Calculated properties

Compound; Symmetry; System; Method; Result
(001) YLiSiO₄ surface; P2₁/c; O-terminated, with O and Li beneath, from the bulk band edges; r2SCAN meta-GGA; surface electron affinity 2.0 eV
PbTl₂O₄; Fd-3m; -; r2SCAN meta-GGA; volume 17 Å³/atom
RhMgF₆; R-3; -; r2SCAN meta-GGA; "elastic constant (C11) 64.6 GPa; elastic constant (C12) -4.2 GPa; elastic constant (C13) 31.0 GPa; elastic constant (C33) 95.7 GPa; elastic constant (C44) 50.4 GPa; elastic constant (C14) -22.6 GPa"
Al₃Ta₃B; Fd-3m; -; r2SCAN meta-GGA; "field gradient Vzz (Ta) -41.5 ×10²¹ V/m²; field gradient's asymmetry (Ta) 0.00; quadrupole coupling size (Ta) 3180 MHz; highest NQR line (Ta) 681 MHz; field gradient Vzz (B) -0.41 ×10²¹ V/m²; field gradient's asymmetry (B) 0.00"
Sc₂MnO₄; Fd-3m; -; r2SCAN+U shifted to the HSE06 gap; "refractive index at long wavelengths 1.96; electronic permittivity 3.82; refractive index at 589 nm 1.99; Abbe number 36; onset of direct absorption at 1 per μm 5.16 eV; calculated onset above band gap 0.55 eV"
MoWSe₂S₂; P-3m1; absolute temperature 600 K; r2SCAN+rVV10; "frequency below which heat is carried (50%) 90 cm-1; frequency below which heat is carried (90%) 136 cm-1"
Rh₃U₃Sb₄; I-43d; -; r2SCAN meta-GGA; net magnetic moment 0.0 μB/atom
ordered ZrSn₀.₂₅Si₀.₇₅; P2₁/m; -; r2SCAN meta-GGA; "share of the positive part of the expansion at 300 K that modes with a negative Grüneisen parameter cancel, by r2SCAN 0.00 %; mean linear thermal expansion at 300 K in the full quasi-harmonic approximation by r2SCAN 8.6 10⁻⁶/K"